CrNbSe₅ (No. 11), scheme: MBD-FI, parts: layers; HSE06+MBD-FI (on r2SCAN+rVV10's structures); exfoliation energy in HSE06+MBD-FI 24.2 meV/Å²
Co2ReO4(OH)3 (P-3), scheme: MBD-FI, parts: layers; HSE06+MBD-FI (on r2SCAN+U+rVV10's structures); exfoliation energy in HSE06+MBD-FI 7.9 meV/Å²